Calculated properties

formula & space group & case & theory & remark & electron effective mass m* [m_0] \\
\hline
AsK3S4 & I-43m & constrained to the Rb3AsS4 lattice & v2-sregTM & - & 0.48 \\
Hg3MgS3Te & Pmn21 & - & HSEsol & - & 0.11 \\
CaCO3 & Pnma & - & r²SCAN & - & 1.40 \\
O4Ru & C2/c & - & LDA & - & 2.52 \\
Ba2Cr2O13Ti4 & C2/m & - & r2SCAN+U & - & 6.80 \\
FK2O10ScSi4 & I4/m & - & r²SCAN & - & 0.54 \\
AlCs2H6K & Fm-3m & - & r²SCAN & - & 0.40 \\
AgBi2F12 & P-1 & - & r2SCAN+rVV10 & - & 31.00 \\
I6K2O18Pt & R-3 & - & r²SCAN & - & 19.00 \\
AlPS4 & I-4 & - & rSCAN & - & 0.84 \\
C12H9ClN4Pt & C2/c & - & r2SCAN+rVV10 & - & 4.00 \\
C13H10N4O5 & C2 & external pressure of 1.5 GPa & HISS & doubtful & 2.58 \\